compound & space group & theory & electrons per atom (filled shells, N 2p) & band centre from the valence band top (filled shells, N 2p) [eV] & electrons per atom (filled shells, H 1s) & band centre from the valence band top (filled shells, H 1s) [eV] & electrons per atom (filled shells, Cu 3d) & band centre from the valence band top (filled shells, Cu 3d) [eV] \\
\hline
C32H24Cl2Cu2N4O6 & P-1 & r²SCAN+rVV10 & 3.6 & -5.28 & 0.6 & -6.23 & 9.3 & -2.10 \\